Computed values

At the LDA level, CaMg₂CdTe₄ (calcium magnesium cadmium telluride) [I4/mmm] shows a volume of the conventional unit cell (Z = 2) of 431.2 Å³.

At the r²SCAN level, Au₄Si (gold silicide) [C222₁] shows a cell volume (20 atoms) of 366.7 Å³ and a volume per atom of 18.34 Å³.

According to r²SCAN, Au₂ZnSiTe₄ [I-4] has a cell volume V of 467.2 Å³ and a number of atoms in the cell of 16.

At the PBEsol level, titanium orthosilicate [F-43m] shows a volume of the conventional unit cell (24 atoms) of 494.5 Å³.

At the r2SCAN+D3(BJ)-ATM level, TiAl2 [Cmmm] shows a volume of the unit cell (12 atoms) of 186.2 Å³.

According to r²SCAN, Ag₂RhHfO₅ (silver rhodium hafnium oxide) [P-1] has a volume of the unit cell of 450.7 Å³ and a number of atoms in the cell of 36.

At the PBEsol level, TaVC₂ (tantalum vanadium carbide) [R-3m] shows a cell volume (hexagonal axes) of 118.7 Å³ and a number of formula units Z of 3.

According to PBEsol, Co2Sb3 [R-3c] has a cell volume V (hexagonal axes) of 559.8 Å³ and a number of formula units Z of 6.

At the MACE-MPA-0 (machine-learned potential) level, CaMn₂SbBi [P3m1] shows a volume of the unit cell of 133.5 Å³ and a number of formula units Z of 1.

According to r²SCAN, intermetallic NdNiAl₂ [Cmcm] has a cell volume V of 304.5 Å³, a number of atoms in the cell of 16 and a volume per atom of 19.03 Å³.

According to r²SCAN, Be4SiAs2Se3 [I-4m2] has a volume of the conventional unit cell (Z = 2) of 358.2 Å³ and a volume per atom of 17.91 Å³.

At the PBE level, In₂AlGaO₆ (indium aluminum gallium oxide) [R3] shows a cell volume (hexagonal axes, 30 atoms) of 331.2 Å³.